First-principles data

crystal	space group	system	theory	remark	result
B2 MgAg	Pm-3m	+4.5% biaxial strain in the (001) plane	DFT (LDA)	doubtful: the k-mesh, or the interpolation on it, may be too coarse	lowest optical phonon at the zone centre (negative if imaginary) 197.7 cm⁻¹
OsGdH6	R3m, no. 160	-	DFT (r2SCAN)	-	formation energy -0.25 eV per atom